Calculated properties

DFT-PBEsol predicts that Al3PAs2 (space group #44) has a unit cell volume (Z = 2) of 264.7 Å³.

DFT-PBEsol gives ordered Hf0.5Zr0.5TaV2Ge2 (space group #107) a unit cell volume (24 atoms) of 372.6 Å³.

Stillinger-Weber (force field) gives ordered ZnTe0.5Se0.5 (space group #115) a unit cell volume of 102.6 Å³, a number of atoms in the cell of 4 and a volume per atom of 25.64 Å³.

r2SCAN+SOC gives Li7Sb (space group P-6m2) a unit cell volume (Z = 1) of 152.6 Å³ and a volume per atom of 19.07 Å³.

Stillinger-Weber (force field) predicts that Cd10SeSTe8 (space group #6) has a unit cell volume of 646.5 Å³ and a number of formula units Z of 1.

DFT (LDA) gives SnWO5 (space group #107) a unit cell volume (Z = 2) of 259.2 Å³ and a volume per atom of 18.51 Å³.

DFT-PBEsol predicts that LiPtSn (space group F-43m) has a unit cell volume (Z = 4) of 230.9 Å³ and a volume per atom of 19.24 Å³.

PET-OMAD-S (machine-learned potential) predicts that SnHfSi2O8 (space group #12) has a unit cell volume of 240.4 Å³ and a number of formula units Z of 2.